| Compound | Symmetry | Theory | Result | observed |
|---|---|---|---|---|
| CaAsO₂Cl | P2₁/m, #11 | r2SCAN | calculated least direct gap 4.56 eV | - |
| CmZnPO | R3̄m, #166 | r2SCAN | calculated least direct gap 1.27 eV | - |
| Na₂UNp₂Se₆ | C2/m, #12 | HSE06 | calculated least direct gap 1.70 eV | - |
| C22H30O4S2Si2 | P-1 | HSE06 | calculated least direct gap 3.25 eV; calculated band gap with spin-orbit coupling 3.25 eV | - |
| LiCoCrO4 | C2/c | HSE06 | calculated least direct gap 2.00 eV | - |
| rutile (TiO₂) | - | HSE06 | calculated least direct gap 3.38 eV | smallest direct gap 3.2 eV (rutile) |
| Ba₄As₂IBr | P2/m, #10 | HSE06 | calculated least direct gap 1.73 eV; calculated band gap with spin-orbit coupling 1.69 eV; calculated least direct gap with spin-orbit coupling 1.69 eV | - |
| SrTeO₃ | P2₁/c, #14 | HSE06 | calculated least direct gap 4.82 eV; density 5.05 g/cm³; energy above competing phases 31 meV/atom | SrTeO3 (phase not stated): density 4.82 g/cm³ |
| CsBa2UO5 | Immm | HSE06 | calculated least direct gap 3.47 eV | - |
| Ba₃Al₆Si₂O₁₆ | P1, #1 | HSE06 | calculated least direct gap 6.11 eV; calculated band gap with spin-orbit coupling 6.06 eV | - |
| K₂LiVAs₂ | Ibam, #72 | HSE06 | calculated least direct gap 0.84 eV | - |
| BaY2S4 | Pnma | HSE06 | calculated least direct gap 2.68 eV; calculated band gap with spin-orbit coupling 2.67 eV; density 4.10 g/cm³; energy above competing phases -64 meV/atom | density 4.03 g/cm³ (CaFe2O4 type, X-ray density) |